## Re₂RuOs (#187)
r2SCAN results
magnetic moment: 0.00 μB/formula unit

## InCrBr₃ (#14)
HSE06 results
remark: other calculations of this phase find no net moment
magnetic moment: 4.0 μB/formula unit

## MgMnSe₂ (#115)
HSE06 results
remark: other calculations of this phase find no net moment
magnetic moment: 5.0 μB/formula unit

## CsI₂Br (#62)
r²SCAN+rVV10 results
magnetic moment: 0.00 μB/formula unit

## LaAu2In4 (Pnma)
BEEF-vdW results
magnetic moment: 0.00 μB/formula unit

## AgInI2 (P-421m)
r²SCAN+rVV10 results
magnetic moment: 0.00 μB/formula unit

## paralaurionite (Pb(OH)Cl)
r²SCAN+rVV10 results
magnetic moment: 0.00 μB/formula unit

## Na₂SbAsSe₄ (#2)
r²SCAN+rVV10 results
magnetic moment: 0.00 μB/formula unit

## ZnIr₂Te₄ (#227)
r²SCAN+rVV10 results
magnetic moment: 0.00 μB/formula unit

## Y₅In₂O₂ (#74)
r2SCAN results
magnetic moment: 0.00 μB/formula unit

## LaAcP₂ (#166)
r2SCAN results
magnetic moment: 0.00 μB/formula unit

## NaLi₃Cl₄ (#121)
r²SCANh results
magnetic moment: 0.00 μB/formula unit

## ScIn₃N₄ (#8)
r²SCAN+rVV10 results
magnetic moment: 0.00 μB/formula unit

## Rb₂InGe₄As₇ (#38)
r2SCAN results
remark: the magnetic order is undecided
magnetic moment: 0.45 μB/formula unit

## Ag₂Ta₆N₅ (#164)
LDA results
magnetic moment: 0.00 μB/formula unit

## WVO₄ (#30)
RPBE results
magnetic moment: 2.76 μB/formula unit